First-principles data

| Formula | Symmetry | Theory | Result |
|---|---|---|---|
| Rb3Cu2Br2Cl5 | I4/mmm | r2SCAN+U+rVV10 | field gradient Vzz (Cu) 9.02 ×10²¹ V/m²; field gradient's asymmetry (Cu) 0.00; quadrupole coupling size (Cu) 48.0 MHz; highest NQR line (Cu) 24.0 MHz; field gradient Vzz (Br) 28.1 ×10²¹ V/m²; field gradient's asymmetry (Br) 0.00 |
| Ca2PdZn5 | Cmcm | r²SCAN | field gradient Vzz (Pd) 7.52 ×10²¹ V/m²; field gradient's asymmetry (Pd) 0.45; quadrupole coupling size (Pd) 120 MHz; highest NQR line (Pd) 34.7 MHz |
| Ga2TeS2 | Cc | r2SCAN+rVV10 | field gradient Vzz (Te) -22.5 ×10²¹ V/m²; field gradient's asymmetry (Te) 0.56 |
| BaCoSbO5 | C2/c | r2SCAN+U | field gradient Vzz (Ba) 19.6 ×10²¹ V/m²; field gradient's asymmetry (Ba) 0.03; quadrupole coupling size (Ba) 112 MHz; highest NQR line (Ba) 55.8 MHz; field gradient Vzz (Co) -15.0 ×10²¹ V/m²; field gradient's asymmetry (Co) 0.59 |
| SrPt4Si4 | I4/m | r²SCAN | field gradient Vzz (Sr) 7.73 ×10²¹ V/m²; field gradient's asymmetry (Sr) 0.00; quadrupole coupling size (Sr) 57.0 MHz; highest NQR line (Sr) 9.50 MHz; field gradient Vzz (Si) 2.12 ×10²¹ V/m²; field gradient's asymmetry (Si) 0.19 |
| LaAg2PuO2Se2 | P4mm | r²SCAN | field gradient Vzz (Ag) -1.77 ×10²¹ V/m²; field gradient's asymmetry (Ag) 0.92; field gradient Vzz (La) 8.97 ×10²¹ V/m²; field gradient's asymmetry (La) 0.01; quadrupole coupling size (La) 44.7 MHz; highest NQR line (La) 9.58 MHz |
| In(SH)S | Pmn21 | r²SCAN | field gradient Vzz (In) 5.66 ×10²¹ V/m²; field gradient's asymmetry (In) 0.77; quadrupole coupling size (In) 106 MHz; highest NQR line (In) 16.7 MHz; field gradient Vzz (H) 1.56 ×10²¹ V/m²; field gradient's asymmetry (H) 0.03 |
| LaRh2Sb2 | P4/nmm | r²SCAN | field gradient Vzz (La) 1.76 ×10²¹ V/m²; field gradient's asymmetry (La) 0.00; quadrupole coupling size (La) 8.75 MHz; highest NQR line (La) 1.88 MHz |
| Sr4NiAu | C2/c | r²SCAN | field gradient Vzz (Ni) -2.42 ×10²¹ V/m²; field gradient's asymmetry (Ni) 0.99; quadrupole coupling size (Ni) 9.47 MHz; highest NQR line (Ni) 5.46 MHz |
| Li2AgCuBr4 | Pmn21 | r2SCAN+rVV10 | field gradient Vzz (Cu) -0.42 ×10²¹ V/m²; field gradient's asymmetry (Cu) 0.38; quadrupole coupling size (Cu) 2.23 MHz; highest NQR line (Cu) 1.14 MHz |
| BaZnF4 | I41/a | r²SCAN | field gradient Vzz (Ba) -4.63 ×10²¹ V/m²; field gradient's asymmetry (Ba) 0.00; quadrupole coupling size (Ba) 26.4 MHz; highest NQR line (Ba) 13.2 MHz; field gradient Vzz (Zn) 2.36 ×10²¹ V/m²; field gradient's asymmetry (Zn) 0.00 |
| C7H11NO4 | P21 | r2SCAN+rVV10 | field gradient Vzz (N) -7.51 ×10²¹ V/m²; field gradient's asymmetry (N) 0.20; quadrupole coupling size (N) 3.71 MHz; highest NQR line (N) 2.97 MHz |
| YIr2Ga5 | Immm | r²SCAN | field gradient Vzz (Y) 12.7 ×10²¹ V/m²; field gradient's asymmetry (Y) 0.44 |
| LaCu2Sb2O4Se2 | I4/mmm | r2SCAN+rVV10 | field gradient Vzz (La) -18.8 ×10²¹ V/m²; field gradient's asymmetry (La) 0.00; quadrupole coupling size (La) 93.8 MHz; highest NQR line (La) 20.1 MHz; field gradient Vzz (Cu) 2.02 ×10²¹ V/m²; field gradient's asymmetry (Cu) 0.00 |
| C16H10CuN12 | P-1 | r2SCAN+rVV10 | field gradient Vzz (Cu) -15.2 ×10²¹ V/m²; field gradient's asymmetry (Cu) 0.21; quadrupole coupling size (Cu) 81.1 MHz; highest NQR line (Cu) 40.8 MHz |
| MgNiIr2 | Cm | r²SCAN | field gradient Vzz (Mg) -1.32 ×10²¹ V/m²; field gradient's asymmetry (Mg) 0.45; quadrupole coupling size (Mg) 6.35 MHz; highest NQR line (Mg) 1.84 MHz; field gradient Vzz (Ni) 1.72 ×10²¹ V/m²; field gradient's asymmetry (Ni) 0.35 |